lutetium tantalate (space group Cmc2_1, orthorhombic) by SevenNet-l3i5 (machine-learned potential) -> lowest q = 0 optical phonon frequency ν_opt (minus sign if imaginary) 64.59 1/cm
ordered Sb2Se2.25S0.75 (space group P-1, triclinic), conduction electrons by HSE -> S at carrier concentration 1e+18 cm⁻³ and T = 900 K -624 μV K⁻¹, S at carrier concentration 1e+19 cm⁻³ and T = 900 K -426 μV K⁻¹, S at carrier concentration 1e+20 cm⁻³ and T = 900 K -231 μV K⁻¹, S at carrier concentration 1e+21 cm⁻³ and T = 900 K -66 μV K⁻¹